Computed values

mBEEF predicts that HfZr3Cu2 [P4mm] has a formation enthalpy of -0.2 eV atom⁻¹.
r2SCAN meta-GGA predicts that Na2Pt3In [R-3m] has a formation enthalpy of -0.5 eV atom⁻¹.
HSE06 hybrid DFT gives InGaPSb [R3m] a formation enthalpy of -0.2 eV atom⁻¹.
r2SCAN meta-GGA predicts that MnPt6Al [P4/mmm] has a formation enthalpy of -0.6 eV atom⁻¹.
MACE-MPA-0 (machine-learned potential) gives BaSr3Ti4O12 [Amm2] a formation enthalpy of -3.3 eV atom⁻¹.
r2SCAN+rVV10 predicts that La2IrS [R-3m] has a formation enthalpy of -1.5 eV atom⁻¹.
r2SCANh gives Sr6PbFe4O10Br4Cl2 [P-4m2] a formation enthalpy of -2.3 eV atom⁻¹.
r2SCAN meta-GGA gives Nb2WMo [Fm-3m] a formation enthalpy of -0.1 eV atom⁻¹.
OFR2 predicts that Sc2GeSb [R-3m] has a formation enthalpy of -0.8 eV atom⁻¹.
r2SCAN meta-GGA predicts that ThPtGa [P-62m] has a formation enthalpy of -1.1 eV atom⁻¹.
r2SCAN+rVV10 predicts that Cs3AgCu2Cl8 [C2/m] has a formation enthalpy of -1.5 eV atom⁻¹.
r2SCAN+rVV10 predicts that Ag2MgSbSe4 [I-4] has a formation enthalpy of -0.4 eV atom⁻¹.
r2SCAN+rVV10 gives barium hexafluorophosphate (Ba(PF6)2) [P-4m2] a formation enthalpy of -3.2 eV atom⁻¹.
DFT (PBEsol) predicts that Ge3Sn4C5 [P3m1] has a formation enthalpy of 0.8 eV atom⁻¹.
BLYP predicts that filled skutterudite EuOs4Sb12 has a formation enthalpy of -0.1 eV atom⁻¹.
r2SCAN+rVV10 predicts that CaCuOI2 [P-3m1] has a formation enthalpy of -1.2 eV atom⁻¹.